r²SCAN+rVV10 run on Sn₃CaTe₄ in No. 160 finished: unit cell volume (hexagonal axes, 24 atoms) = 768.7 Å³
r²SCAN run on SrRu2O4 in I41md finished: unit cell volume (Z = 4) = 387.5 Å³
rev-vdW-DF2 run on Ir₃NbV₂ in No. 123 finished: unit cell volume = 86.37 Å³, number of atoms in the cell = 6
PBEsol run on CsCl-type HgLa finished: unit cell volume (Z = 1) = 56.59 Å³
r²SCAN+rVV10 run on HfTaTeSSe2 in Pm finished: unit cell volume (24 atoms) = 576.3 Å³, volume per atom = 24.01 Å³
PET-OMat-S (machine-learned potential) run on indium in No. 64 finished: unit cell volume (8 atoms) = 242.4 Å³, volume per atom = 30.30 Å³
GFN1-xTB (tight binding) run on MoTi₂NbS₈ in No. 187 finished: unit cell volume = 202.7 Å³, number of formula units Z = 1
r²SCAN+rVV10 run on SnZrCdS₄ in No. 74 finished: unit cell volume = 669.8 Å³, number of formula units Z = 4